Calculated properties

Q: What does r2SCAN+rVV10 with HSE06 band edges give for the orthorhombic Sr2Si(100)/hexagonal ZnO(10-10) heterointerface?
A: The valence offset (film less substrate) is 2.53 eV and the conduction offset (film less substrate) is 0.802 eV.

Task: estimate the r2SCAN+rVV10 with HSE06 band edges result for C2/m Ga2O3(100) on P42/mnm MgF2(100).
Answer: valence offset (film less substrate) 2.40 eV and conduction offset (film less substrate) -3.06 eV

Task: estimate the r2SCAN+rVV10 with HSE06 band edges result for the tetragonal CdZnTe2(100) [zincblende (110)]/hexagonal BeO(10-10) heterointerface.
Answer: valence offset (film less substrate) 3.49 eV and conduction offset (film less substrate) -4.58 eV

Q: What does r2SCAN+rVV10 with HSE06 band edges give for the orthorhombic GeS(100)/tetragonal MgF2(101) heterointerface?
A: The valence offset (film less substrate) is 5.41 eV and the conduction offset (film less substrate) is -2.54 eV.

Task: estimate the r2SCAN+rVV10 with HSE06 band edges result for P4/nmm NdSF(001) on P-43m Cu3VSe4(100) (remark: 4f levels left out).
Answer: valence offset (film less substrate) -1.19 eV and conduction offset (film less substrate) -0.84 eV

Q: What does r2SCAN+rVV10 with HSE06 band edges give for the orthorhombic KAuO2(001)/rhombohedral CdCN2(11-20) heterointerface?
A: The valence offset (film less substrate) is 0.08 eV and the conduction offset (film less substrate) is -0.62 eV.

Task: estimate the r2SCAN+rVV10 with HSE06 band edges result for the trigonal CaMg2N2(0001)/tetragonal CuBSe2(110) heterointerface.
Answer: valence offset (film less substrate) 1.03 eV and conduction offset (film less substrate) 1.99 eV

Q: What does r2SCAN+rVV10 with HSE06 band edges give for the cubic InSb(110)/tetragonal InGaSb2(100) [zincblende (110)] heterointerface (remark: not checked against measurements)?
A: The valence offset (film less substrate) is -0.06 eV and the conduction offset (film less substrate) is -0.08 eV.

Q: What does r2SCAN+rVV10 give for the cubic AlP(110)/cubic ZnS(110) heterointerface?
A: The valence offset (film less substrate) is 0.59 eV.

Q: What does r2SCAN+rVV10 with HSE06 band edges give for the orthorhombic GeAsSe(001)/cubic In2O3(100) heterointerface?
A: The valence offset (film less substrate) is 0.96 eV and the conduction offset (film less substrate) is 0.64 eV.

Q: What does r2SCAN+rVV10 with HSE06 band edges give for the cubic PbS(100)/rhombohedral KHoS2(10-14) heterointerface (remark: 4f levels left out)?
A: The valence offset (film less substrate) is 1.38 eV and the conduction offset (film less substrate) is -1.36 eV.

Task: estimate the r2SCAN+rVV10 with HSE06 band edges result for the orthorhombic BiInO3(100)/orthorhombic KO(110) heterointerface.
Answer: valence offset (film less substrate) -0.834 eV

Q: What does r2SCAN+rVV10 with HSE06 band edges give for P3221 SiO2(10-10) on R-3m AgScO2(0001)?
A: The valence offset (film less substrate) is -2.92 eV and the conduction offset (film less substrate) is 1.43 eV.

Q: What does r2SCAN+rVV10 with HSE06 band edges give for the orthorhombic PdSe2(001)/cubic CdSe(110) heterointerface?
A: The valence offset (film less substrate) is 0.906 eV.

Q: What does r2SCAN+rVV10 with HSE06 band edges give for the hexagonal GaS(0001)/tetragonal HfO2(101) heterointerface?
A: The valence offset (film less substrate) is 1.55 eV and the conduction offset (film less substrate) is -2.47 eV.

Q: What does r2SCAN+rVV10 with HSE06 band edges give for the orthorhombic antiperovskite Ba3GeO(010)/tetragonal Cu2WS4(001) heterointerface?
A: The valence offset (film less substrate) is 1.84 eV and the conduction offset (film less substrate) is 0.12 eV.